Calculated properties

With DD-RSH-CAM, we obtain for niobium at the molybdenum position in zirconium(IV) molybdate (ZrMo2O8) [No. 12] a ZPL position for electron capture by a center of charge 0 of 3.40 eV, a structural relaxation energy after a defect of charge 0 captures an electron of 1.64 eV, an avg. phonon energy (e⁻ capture at q = 0) of 74 meV, a lower bound to the Huang-Rhys S factor for electron capture at a centre in charge state 0 of 22.2, a classical barrier for electron capture by multiphonon emission at a center of charge 0 of 0.47 eV and an emission peak energy for radiative electron capture in charge state 0 of 1.76 eV.
Calculations on scandium at the silicon position in zinc-blende carborundum with DD-RSH-CAM (remark: further charges may be stable) yield a ZPL position for electron capture by a center of charge 0 of 1.67 eV, a structural relaxation energy after a defect of charge 0 captures an electron of 0.49 eV, an avg. phonon energy (e⁻ capture at q = 0) of 77 meV, a lower bound to the Huang-Rhys S factor for electron capture at a centre in charge state 0 of 6.4, a classical barrier for electron capture by multiphonon emission at a center of charge 0 of 0.71 eV and an emission peak energy for radiative electron capture in charge state 0 of 1.18 eV.
With DD-RSH-CAM, we obtain for fluorine at the oxygen position in zirconium oxide (ZrO2) [No. 29] (at (0.13, 0.43, 0.36), Wyckoff 4a) (remark: further charges may be stable) a ZPL for capture of a valence-band hole (initial charge state 0) of 5.79 eV, a d_FC (hole capture, initial charge state 0) of 1.04 eV, an average phonon energy ⟨ħω⟩ for hole trapping at a defect of charge 0 of 67 meV, a lower-bound estimate of the Huang–Rhys parameter S for hole trapping in charge state 0 of 15.5, a ΔE_b (classical, nonradiative hole capture, q = 0) of 5.45 eV and a luminescence peak if a centre of charge 0 captures a hole radiatively of 4.75 eV.
Calculations on lanthanum at the strontium position in Sr7Zr(BO3)6 [No. 148] (at (0, 0, 0), Wyckoff 3a) with r²SCAN with HSE06 band edges (remark: further charges may be stable) yield a ZPL for capture of a valence-band hole (initial charge state 0) of 4.33 eV, a d_FC (hole capture, initial charge state 0) of 1.24 eV, an average phonon energy ⟨ħω⟩ for hole trapping at a defect of charge 0 of 77 meV, a lower-bound estimate of the Huang–Rhys parameter S for hole trapping in charge state 0 of 16.2, a ΔE_b (classical, nonradiative hole capture, q = 0) of 1.93 eV and a luminescence peak if a centre of charge 0 captures a hole radiatively of 3.09 eV.
With r²SCAN with HSE06 band edges, we obtain for Mn on Sc's site in YScO3 [Pnma] (remark: further charges may be stable) a ZPL for capture of a valence-band hole (initial charge state -1) of 3.41 eV.
Calculations on lanthanum at the calcium position in calcium-ferrite-type CaCo2O4 with r²SCAN with HSE06 band edges (remark: further charges may be stable) yield a ZPL for capture of a valence-band hole (initial charge state 0) of 2.51 eV, a d_FC (hole capture, initial charge state 0) of 0.32 eV, an average phonon energy ⟨ħω⟩ for hole trapping at a defect of charge 0 of 57 meV, a lower-bound estimate of the Huang–Rhys parameter S for hole trapping in charge state 0 of 5.5, a ΔE_b (classical, nonradiative hole capture, q = 0) of 3.79 eV and a luminescence peak if a centre of charge 0 captures a hole radiatively of 2.19 eV.
Calculations on nickel at the indium position in In7AlAs8 [No. 216] (at (0, 0, 0), Wyckoff 4a) with r²SCAN+rVV10 with HSE06 band edges yield a ZPL for capture of a valence-band hole (initial charge state -1) of 0.38 eV, a d_FC (hole capture, initial charge state -1) of 0.11 eV, an average phonon energy ⟨ħω⟩ for hole trapping at a defect of charge -1 of 17 meV, a lower-bound estimate of the Huang–Rhys parameter S for hole trapping in charge state -1 of 6.4, a ΔE_b (classical, nonradiative hole capture, q = -1) of 0.18 eV and a luminescence peak if a centre of charge -1 captures a hole radiatively of 0.28 eV.
Calculations on nitrogen at the oxygen position in scandium(III) selenite (Sc2(SeO3)3) [No. 176] (6h position, fractional coordinates 0.13, 0.51, 0.25) with r²SCAN with HSE06 band edges yield a ZPL position for electron capture by a center of charge 0 of 3.25 eV, a structural relaxation energy after a defect of charge 0 captures an electron of 0.98 eV, an avg. phonon energy (e⁻ capture at q = 0) of 64 meV, a lower bound to the Huang-Rhys S factor for electron capture at a centre in charge state 0 of 15.2, a classical barrier for electron capture by multiphonon emission at a center of charge 0 of 1.33 eV and an emission peak energy for radiative electron capture in charge state 0 of 2.28 eV.
Calculations on beryllium at the boron position in Ca3SbBO3 [No. 194] with r²SCAN with HSE06 band edges (remark: further charges may be stable) yield a ZPL position for electron capture by a center of charge 0 of 2.42 eV, a structural relaxation energy after a defect of charge 0 captures an electron of 0.33 eV, an avg. phonon energy (e⁻ capture at q = 0) of 50 meV, a lower bound to the Huang-Rhys S factor for electron capture at a centre in charge state 0 of 6.7, a classical barrier for electron capture by multiphonon emission at a center of charge 0 of 3.26 eV and an emission peak energy for radiative electron capture in charge state 0 of 2.09 eV.
Calculations on an oxygen-site vacancy in alpha-quartz-type boron arsenate (6c position, (x, y, z) = (0.13, 0.72, 0.29)) with r²SCAN with HSE06 band edges (remark: further charges may be stable) yield a ZPL position for electron capture by a center of charge +2 of 4.09 eV, a structural relaxation energy after a defect of charge +2 captures an electron of 2.47 eV, an avg. phonon energy (e⁻ capture at q = +2) of 52 meV, a classical barrier for electron capture by multiphonon emission at a center of charge +2 of 0.26 eV, an emission peak energy for radiative electron capture in charge state +2 of 1.62 eV and a photoluminescence linewidth at 300 K for recombination of a conduction-band electron with the defect in charge state +2 of 0.96 eV.
With r²SCAN+rVV10 with HSE06 band edges, we obtain for antisite yttrium on the aluminum sublattice in Ba2YAlSe5 [No. 2] a ZPL position for electron capture by a center of charge +1 of 2.18 eV, a structural relaxation energy after a defect of charge +1 captures an electron of 0.76 eV, an avg. phonon energy (e⁻ capture at q = +1) of 19 meV, a lower bound to the Huang-Rhys S factor for electron capture at a centre in charge state +1 of 41.0, a classical barrier for electron capture by multiphonon emission at a center of charge +1 of 0.66 eV and an emission peak energy for radiative electron capture in charge state +1 of 1.41 eV.
With HSE06, we obtain for the sulfur self-interstitial in cubic cadmium(II) sulfide [No. 216] (remark: further charges may be stable) a ZPL position for electron capture by a center of charge +1 of 1.43 eV, a structural relaxation energy after a defect of charge +1 captures an electron of 0.52 eV, an avg. phonon energy (e⁻ capture at q = +1) of 39 meV, a lower bound to the Huang-Rhys S factor for electron capture at a centre in charge state +1 of 13.3, a classical barrier for electron capture by multiphonon emission at a center of charge +1 of 0.40 eV and an emission peak energy for radiative electron capture in charge state +1 of 0.91 eV.
With r²SCAN with HSE06 band edges, we obtain for tin at the bismuth position in kyawthuite (bismuth antimonate) a ZPL for capture of a valence-band hole (initial charge state -1) of 2.39 eV, a d_FC (hole capture, initial charge state -1) of 0.78 eV, an average phonon energy ⟨ħω⟩ for hole trapping at a defect of charge -1 of 51 meV, a lower-bound estimate of the Huang–Rhys parameter S for hole trapping in charge state -1 of 15.4, a ΔE_b (classical, nonradiative hole capture, q = -1) of 0.83 eV and a luminescence peak if a centre of charge -1 captures a hole radiatively of 1.61 eV.
Calculations on carbon at the oxygen position in Mg3Nb6O11 [No. 164] (3f position, fractional coordinates 0.5, 0, 0.5) with r²SCAN with HSE06 band edges (remark: further charges may be stable) yield a ZPL for capture of a valence-band hole (initial charge state -1) of 0.77 eV, a d_FC (hole capture, initial charge state -1) of 0.29 eV, an average phonon energy ⟨ħω⟩ for hole trapping at a defect of charge -1 of 55 meV and a luminescence peak if a centre of charge -1 captures a hole radiatively of 0.47 eV.
With r²SCAN with HSE06 band edges, we obtain for interstitial hydrogen in zinc-blende ZnS a ZPL for capture of a valence-band hole (initial charge state -1) of 1.74 eV, a d_FC (hole capture, initial charge state -1) of 0.75 eV, an average phonon energy ⟨ħω⟩ for hole trapping at a defect of charge -1 of 20 meV, a lower-bound estimate of the Huang–Rhys parameter S for hole trapping in charge state -1 of 38.0, a ΔE_b (classical, nonradiative hole capture, q = -1) of 0.32 eV and a luminescence peak if a centre of charge -1 captures a hole radiatively of 0.99 eV.
With r²SCAN+rVV10 with HSE06 band edges, we obtain for F on Se's site in CaGa2Se4 [I422] (remark: further charges may be stable) a ZPL for capture of a valence-band hole (initial charge state -1) of 1.57 eV, a d_FC (hole capture, initial charge state -1) of 0.73 eV, an average phonon energy ⟨ħω⟩ for hole trapping at a defect of charge -1 of 20 meV, a lower-bound estimate of the Huang–Rhys parameter S for hole trapping in charge state -1 of 36.0, a ΔE_b (classical, nonradiative hole capture, q = -1) of 0.24 eV and a luminescence peak if a centre of charge -1 captures a hole radiatively of 0.84 eV.
With r²SCAN with HSE06 band edges, we obtain for sulfur at the fluorine position in K5Y2Si4O13F [No. 11] a ZPL position for electron capture by a center of charge 0 of 4.08 eV, a structural relaxation energy after a defect of charge 0 captures an electron of 0.95 eV, an avg. phonon energy (e⁻ capture at q = 0) of 56 meV, a lower bound to the Huang-Rhys S factor for electron capture at a centre in charge state 0 of 17.0 and an emission peak energy for radiative electron capture in charge state 0 of 3.13 eV.
With r²SCAN+rVV10 with HSE06 band edges, we obtain for phosphorus at the silicon position in Ac3Si2S8I [No. 15] (remark: further charges may be stable) a ZPL for capture of a valence-band hole (initial charge state -1) of 2.30 eV, a d_FC (hole capture, initial charge state -1) of 1.22 eV, an average phonon energy ⟨ħω⟩ for hole trapping at a defect of charge -1 of 20 meV, a lower-bound estimate of the Huang–Rhys parameter S for hole trapping in charge state -1 of 61.6, a ΔE_b (classical, nonradiative hole capture, q = -1) of 0.24 eV and a luminescence peak if a centre of charge -1 captures a hole radiatively of 1.08 eV.
With r²SCAN with HSE06 band edges, we obtain for a zirconium-site vacancy in ZnZrNb2O8 [No. 3] (remark: further charges may be stable) a ZPL position for electron capture by a center of charge 0 of 2.84 eV, a structural relaxation energy after a defect of charge 0 captures an electron of 1.59 eV, an emission peak energy for radiative electron capture in charge state 0 of 1.25 eV and a photoluminescence linewidth at 300 K for recombination of a conduction-band electron with the defect in charge state 0 of 0.87 eV.
Calculations on the selenium self-interstitial in MgZnSe2 [No. 122] with r²SCAN+rVV10 with HSE06 band edges yield a ZPL position for electron capture by a center of charge +1 of 2.73 eV, a structural relaxation energy after a defect of charge +1 captures an electron of 0.34 eV, an avg. phonon energy (e⁻ capture at q = +1) of 28 meV, a lower bound to the Huang-Rhys S factor for electron capture at a centre in charge state +1 of 12.3, a classical barrier for electron capture by multiphonon emission at a center of charge +1 of 4.21 eV and an emission peak energy for radiative electron capture in charge state +1 of 2.39 eV.
With DD-RSH-CAM, we obtain for phosphorus at the nitrogen position in β-trisilicon tetranitride (6h position, fractional coordinates 0.33, 0.3, 0.25) a ZPL position for electron capture by a center of charge +1 of 5.37 eV, a structural relaxation energy after a defect of charge +1 captures an electron of 1.19 eV, an avg. phonon energy (e⁻ capture at q = +1) of 65 meV, a lower bound to the Huang-Rhys S factor for electron capture at a centre in charge state +1 of 18.3, a classical barrier for electron capture by multiphonon emission at a center of charge +1 of 3.70 eV and an emission peak energy for radiative electron capture in charge state +1 of 4.19 eV.
Calculations on Se on S's site in Bi3In4S10 [P-1] (site 2i at 0.37 0.52 0.9) with r²SCAN with HSE06 band edges yield a ZPL for capture of a valence-band hole (initial charge state +1) of 0.91 eV, a d_FC (hole capture, initial charge state +1) of 0.42 eV, an average phonon energy ⟨ħω⟩ for hole trapping at a defect of charge +1 of 14 meV, a lower-bound estimate of the Huang–Rhys parameter S for hole trapping in charge state +1 of 30.6, a ΔE_b (classical, nonradiative hole capture, q = +1) of 0.14 eV and a luminescence peak if a centre of charge +1 captures a hole radiatively of 0.49 eV.
With r²SCAN+rVV10 with HSE06 band edges, we obtain for gadolinium at the palladium position in palladium dinitrate (Pd(NO3)2) [No. 14] a ZPL for capture of a valence-band hole (initial charge state 0) of 1.92 eV.
Calculations on Ga on La's site in NaLaGa4S8 [Fddd] (site 8b at 0.12 0.12 0.62) with r²SCAN with HSE06 band edges (remark: further charges may be stable) yield a ZPL for capture of a valence-band hole (initial charge state -1) of 1.77 eV, a d_FC (hole capture, initial charge state -1) of 0.76 eV, an average phonon energy ⟨ħω⟩ for hole trapping at a defect of charge -1 of 18 meV, a lower-bound estimate of the Huang–Rhys parameter S for hole trapping in charge state -1 of 42.7, a ΔE_b (classical, nonradiative hole capture, q = -1) of 0.34 eV and a luminescence peak if a centre of charge -1 captures a hole radiatively of 1.01 eV.
With HSE06, we obtain for Ag on W's site in 2H-WSe2 [P63/mmc] a ZPL position for electron capture by a center of charge 0 of 0.83 eV, a structural relaxation energy after a defect of charge 0 captures an electron of 0.10 eV, an avg. phonon energy (e⁻ capture at q = 0) of 22 meV, a lower bound to the Huang-Rhys S factor for electron capture at a centre in charge state 0 of 4.6, a classical barrier for electron capture by multiphonon emission at a center of charge 0 of 1.27 eV and an emission peak energy for radiative electron capture in charge state 0 of 0.73 eV.
With r²SCAN+rVV10 with HSE06 band edges, we obtain for fluorine at the sulfur position in gallium monosulfide (GaS) [No. 166] (remark: further charges may be stable) a ZPL position for electron capture by a center of charge 0 of 1.21 eV, a structural relaxation energy after a defect of charge 0 captures an electron of 0.83 eV, an avg. phonon energy (e⁻ capture at q = 0) of 18 meV, a lower bound to the Huang-Rhys S factor for electron capture at a centre in charge state 0 of 47.4 and a classical barrier for electron capture by multiphonon emission at a center of charge 0 of 0.04 eV.
Calculations on interstitial Ge in CaGe2O5 [Pbam] with r²SCAN with HSE06 band edges (remark: further charges may be stable) yield a ZPL for capture of a valence-band hole (initial charge state 0) of 3.28 eV, a d_FC (hole capture, initial charge state 0) of 1.19 eV, an average phonon energy ⟨ħω⟩ for hole trapping at a defect of charge 0 of 62 meV, a lower-bound estimate of the Huang–Rhys parameter S for hole trapping in charge state 0 of 19.3 and a luminescence peak if a centre of charge 0 captures a hole radiatively of 2.09 eV.
With r²SCAN with HSE06 band edges, we obtain for iron at the niobium position in Nb2MoO8 [No. 1] (at (0.37, 0.13, 0.26), Wyckoff 1a) a ZPL position for electron capture by a center of charge 0 of 1.97 eV, a structural relaxation energy after a defect of charge 0 captures an electron of 0.88 eV, an avg. phonon energy (e⁻ capture at q = 0) of 81 meV, a lower bound to the Huang-Rhys S factor for electron capture at a centre in charge state 0 of 10.9, a classical barrier for electron capture by multiphonon emission at a center of charge 0 of 0.34 eV and an emission peak energy for radiative electron capture in charge state 0 of 1.09 eV.
Calculations on fluorine at the oxygen position in Y4Zr3O12 [No. 2] (2i Wyckoff site with reduced coordinates (0.31, 0.07, 0.94)) with r²SCAN with HSE06 band edges yield a ZPL for capture of a valence-band hole (initial charge state 0) of 4.97 eV, a d_FC (hole capture, initial charge state 0) of 1.01 eV, an average phonon energy ⟨ħω⟩ for hole trapping at a defect of charge 0 of 64 meV, a lower-bound estimate of the Huang–Rhys parameter S for hole trapping in charge state 0 of 15.7, a ΔE_b (classical, nonradiative hole capture, q = 0) of 3.90 eV and a luminescence peak if a centre of charge 0 captures a hole radiatively of 3.97 eV.
With r²SCAN with HSE06 band edges, we obtain for Lu vacancy in Lu3Ga5O12 [Ia-3d] a ZPL position for electron capture by a center of charge -2 of 3.01 eV, a structural relaxation energy after a defect of charge -2 captures an electron of 1.23 eV, an avg. phonon energy (e⁻ capture at q = -2) of 51 meV, a lower bound to the Huang-Rhys S factor for electron capture at a centre in charge state -2 of 24.2, a classical barrier for electron capture by multiphonon emission at a center of charge -2 of 0.65 eV and an emission peak energy for radiative electron capture in charge state -2 of 1.78 eV.
With r²SCAN with HSE06 band edges, we obtain for oxygen at the nitrogen position in LiSr2(CN2)Br3 [No. 227] (remark: further charges may be stable) a ZPL for capture of a valence-band hole (initial charge state -1) of 3.66 eV, a d_FC (hole capture, initial charge state -1) of 1.39 eV, an average phonon energy ⟨ħω⟩ for hole trapping at a defect of charge -1 of 86 meV, a ΔE_b (classical, nonradiative hole capture, q = -1) of 0.92 eV, a luminescence peak if a centre of charge -1 captures a hole radiatively of 2.27 eV and a full width at half maximum of the emission band at 300 K for hole capture at charge -1 of 0.84 eV.
With r²SCAN with HSE06 band edges, we obtain for P on Si's site in olivine-type Mg2SiS4 [Pnma] a ZPL for capture of a valence-band hole (initial charge state -1) of 2.29 eV, a d_FC (hole capture, initial charge state -1) of 1.14 eV, an average phonon energy ⟨ħω⟩ for hole trapping at a defect of charge -1 of 20 meV, a lower-bound estimate of the Huang–Rhys parameter S for hole trapping in charge state -1 of 57.7, a ΔE_b (classical, nonradiative hole capture, q = -1) of 0.29 eV and a luminescence peak if a centre of charge -1 captures a hole radiatively of 1.15 eV.